Simulation summary

Si0.633Tc0.367C (space group F-43m), random alloy
functional: r2SCAN
energy of formation: 0.21 eV/atom

Ba5Pt2AlO11 (barium platinum aluminum oxide) (space group Pnma)
functional: r2SCAN
states at Fermi level with spin-orbit coupling: 0.34 per eV per atom

FeGeSbO6 (space group P-31c)
functional: r²SCAN+U
shear modulus: 104 GPa
Young's modulus: 264 GPa
Poisson ratio: 0.28
density: 6.09 g/cm³
hydrostatic bulk modulus: 191 GPa
universal anisotropy index: 0.15

MgZn3O4 (magnesium zinc oxide) (space group Pmn21)
functional: r2SCAN
electron Frohlich coupling: 0.974
electron polaron binding: 72 meV
electron polaron mass: 0.31 m_e
hole Frohlich coupling: 2.96
hole polaron binding: 225 meV
hole polaron mass: 4.9 m_e